With PET-OMat-S (machine-learned potential), we obtain for Na2LaBiSe2S2 in P2/m a unit-cell volume (Z = 1) of 214.5 Å³ and a volume per atom of 26.82 Å³.
Calculations on PbGeAs2 in P-4m2, no. 115 with vdW-DF (remark: doubtful: it relaxed to a cell whose proportions differ from the given one's by over 8%) yield a unit-cell volume (Z = 1) of 134.8 Å³.
Calculations on Zn2BeP2 in P42/nmc, no. 137 with r2SCAN+rVV10 yield a unit-cell volume (Z = 2) of 160.1 Å³ and a volume per atom of 16.01 Å³.
Calculations on NaCsTe in P4/nmm, no. 129 with HSE06+D3 yield a unit-cell volume (6 atoms) of 222.9 Å³.